Calculated properties

We ran GFN1-xTB (tight binding) on wurtzite indium monophosphide and found that its volume of the unit cell is 106.8 Å³ and its number of atoms in the cell is 4. We ran DFT-r2SCAN on CdO (R3m) and found that its volume of the unit cell (hexagonal axes) is 293.3 Å³ and its number of atoms in the cell is 18.